Task: estimate the DFT-PBEsol result for HfWN₂ (P6̄m2).
Answer: cell volume V (Z = 1) 43.08 Å³

Task: estimate the MACE-MPA-0 (machine-learned potential) result for La₂Ni₄P₃ (I4̄m2).
Answer: unit cell volume (18 atoms) 297.7 Å³ and volume per atom 16.54 Å³

Task: estimate the r²SCAN+rVV10 result for Ca₂InTaO₆ (P4/mmm).
Answer: unit-cell volume (Z = 1) 132.2 Å³ and volume per atom 13.22 Å³

Q: What does DFT (r2SCAN) give for ordered HgSn₀.₅Ge₀.₅P₂ (I4̄)?
A: The unit cell volume (16 atoms) is 382.3 Å³.

Task: estimate the DFT (r2SCAN) result for Cu2ZnSiTeSe3 (P1).
Answer: cell volume (8 atoms) 179.5 Å³ and volume per atom 22.44 Å³

Q: What does r²SCAN+rVV10 give for CsFeAlH6 (P-3m1)?
A: The unit cell volume is 304.6 Å³ and the number of atoms in the cell is 18.

Task: estimate the r²SCAN+rVV10 result for SnSb₄Se₇ (P3̄m1).
Answer: conventional cell volume 325.3 Å³ and number of formula units Z 1

Q: What does LAK give for tantalum carbide (P6₃/mmc)?
A: The volume of the unit cell (Z = 2) is 53.41 Å³ and the volume per atom is 13.35 Å³.

Q: What does PET-MAD-S 1.6 (machine-learned potential) give for K₂Al₂Po₃Te (Fmm2)?
A: The unit-cell volume (32 atoms) is 1102 Å³.

Task: estimate the PET-MAD-S 1.6 (machine-learned potential) result for GaAlAsSb (Pmm2).
Answer: unit cell volume 103.7 Å³ and number of formula units Z 1

Task: estimate the hybrid DFT (HSE06) result for C38-type manganese aluminum germanide (remark: doubtful).
Answer: volume of the conventional unit cell 99.31 Å³ and number of formula units Z 2

Q: What does vdW-DF3-opt1 give for AgCuHgGeTe₄ (I4̄)?
A: The volume of the unit cell is 482.5 Å³, the number of formula units Z is 2 and the volume per atom is 30.16 Å³.

Q: What does DFT-PBEsol give for Li₂IrS₃ (C2/m)?
A: The cell volume (24 atoms) is 500.1 Å³.

Q: What does DFT (LDA) give for stannite-type Cu₂CdGeTe₄?
A: The unit-cell volume is 435.8 Å³ and the number of atoms in the cell is 16.

Task: estimate the DFT (r2SCAN) result for Li₂CaPN₃ (C2/c).
Answer: unit-cell volume (Z = 8) 602.0 Å³

Q: What does PET-OMAD-S (machine-learned potential) give for Zr₂Cd (I4/mmm)?
A: The unit cell volume (Z = 2) is 127.8 Å³.

Q: What does r²SCAN+rVV10 give for Mo₃Sb₄Te₃ (Im3̄m)?
A: The unit cell volume is 898.4 Å³ and the number of formula units Z is 4.

Q: What does DFT (r2SCAN) give for Mn2ZnGa (I4/mmm)?
A: The volume of the unit cell is 112.4 Å³, the number of atoms in the cell is 8 and the volume per atom is 14.05 Å³.

Task: estimate the PET-OMat-S+D3(BJ) (machine-learned potential) result for Al₅InSb₂As₄ (P3m1).
Answer: unit-cell volume 308.7 Å³, number of formula units Z 1 and volume per atom 25.73 Å³

Task: estimate the DFT (r2SCAN) result for NaReSiO6 (P312).
Answer: unit cell volume (9 atoms) 105.4 Å³

Q: What does DFT-PBE give for TiWSi4 (Amm2)?
A: The volume of the unit cell is 170.0 Å³, the number of atoms in the cell is 12 and the volume per atom is 14.17 Å³.

Q: What does PET-OMat-S (machine-learned potential) give for La₅GdPtMg₂ (Amm2)?
A: The cell volume (18 atoms) is 574.9 Å³ and the volume per atom is 31.94 Å³.

Q: What does hybrid DFT (HSE06) give for PbNb₂GaSb₂ (P4̄m2)?
A: The cell volume V (6 atoms) is 123.6 Å³.

Task: estimate the r²SCAN+D4 result for Li₂Ag₄Te₃ (P3̄m1).
Answer: unit cell volume 215.8 Å³ and number of atoms in the cell 9

Task: estimate the MACE-MPA-0 (machine-learned potential) result for W₃Sn (Pm3̄n).
Answer: unit-cell volume (8 atoms) 132.9 Å³ and volume per atom 16.61 Å³

Q: What does HSE03 give for Co2PdAl4 (Imm2)?
A: The volume of the unit cell (14 atoms) is 185.1 Å³.

Task: estimate the MACE-MPA-0 (machine-learned potential) result for RbVCl3 (P63/mmc) (remark: not the ground state).
Answer: cell volume (10 atoms) 266.6 Å³ and volume per atom 26.66 Å³

Q: What does r²SCAN+rVV10 give for Ba₈Sb₅Te (I4̄)?
A: The volume of the unit cell is 1140 Å³ and the number of atoms in the cell is 28.

Q: What does DFT-PBEsol give for tetragonal PTO?
A: The volume of the unit cell is 62.91 Å³, the number of atoms in the cell is 5 and the volume per atom is 12.58 Å³.

Task: estimate the DFT-PBEsol result for CaLuS₂ (P6₃/mmc).
Answer: conventional cell volume (Z = 2) 163.0 Å³

Q: What does r²SCAN+rVV10 give for LiSr(CO₃)F (P6̄)?
A: The unit cell volume (Z = 1) is 80.92 Å³.

Task: estimate the hybrid DFT (HSE06) result for SrRhGa (P4/nmm).
Answer: conventional cell volume (Z = 2) 146.0 Å³ and volume per atom 24.34 Å³